First-principles data

| formula | symmetry | theory | result |
|---|---|---|---|
| SrZn2Ga6 | P4/mmm | r2SCAN | unscreened intraband plasma energy 7.49 eV; lowest unscreened intraband plasma energy over electric-field directions 3.59 eV; lowest plasmon energy ħω_pl 12.84 eV; localised surface plasmon Q factor (−ε1/ε2) for 633 nm light 0.37; absorptance averaged over the solar spectrum in the opaque limit 23 %; visible light transmittance of a 10 nm film 13 % |
| CuBS2 | P-4m2 | r2SCAN | modulus of elasticity in shear 68 GPa; Young modulus 171 GPa |
| BaGaB4O8(OH)·H2O | P-1 | r2SCAN | K0 61 GPa |
| SrAg2Pd | Cmcm | PBEsol | average volume per atom 21.3 A^3/atom |